First-principles data

Formula, Symmetry, Functional, Result
SnPb2S3, "Pmmn, orthorhombic", r²SCAN, unit cell volume (12 atoms) 318.7 Å³
Ga4OSe4, "R-3m, rhombohedral", r²SCAN, "cell volume V (hexagonal axes, Z = 3) 655.3 Å³"
Ag3Cs3AsP, "R3m, rhombohedral", HSE06, "unit cell volume (hexagonal axes, Z = 3) 801.3 Å³"
Zn2HgMgSe4, "I-42m, tetragonal", r²SCAN, cell volume 402.5 Å³; number of formula units Z 2